DFT results

At the r2SCAN level, hexagonal Ni<sub>7</sub>Re in P-6m2, #187 shows a unit-cell volume (Z = 1) of 87.61 Å³. At the r2SCAN level, Sr4Ti5Si4O22 in C2/m shows a conventional cell volume (Z = 2) of 851.2 Å³ and a volume per atom of 12.16 Å³.